## TlCl(0 0 1) slab (space group Fm-3m), 12.7 Å thick film
DFT-PBEsol results
E_vac − E_VBM: 5.41 eV

## ZnNi2F6 (space group P42/mnm), at 600 kelvin
r²SCAN+U results
heat-carrier mean free path (median): 8.9 nm
κ-weighted median phonon speed: 2.9 km s⁻¹
median phonon lifetime (heat-carrying modes): 2.8 ps